First-principles data

formula & space group & method & remark & result \\
\hline
FeVF6 & R-3, #148 & MACE-MPA-0 (machine-learned potential) & - & single-crystal elastic constant C44 16.86 GPa; Poisson's ratio (Voigt–Reuss–Hill average) 0.157; aggregate compressional wave velocity V_P 4.430 km s⁻¹; polycrystalline transverse sound velocity 2.827 km s⁻¹; Debye temperature derived from elastic moduli 375.0 K \\
SnCoNa2Se4 & I-4, #82 & MACE-MPA-0 (machine-learned potential) & doubtful: it relaxed to a cell whose proportions differ from the given one's by over 8% & single-crystal elastic constant C44 11.42 GPa; highest zone-center phonon frequency of the computed cell 205.3 cm-1; Poisson's ratio (Voigt–Reuss–Hill average) 0.381; aggregate compressional wave velocity V_P 2.878 km s⁻¹; polycrystalline transverse sound velocity 1.260 km s⁻¹; Debye temperature derived from elastic moduli 138.6 K \\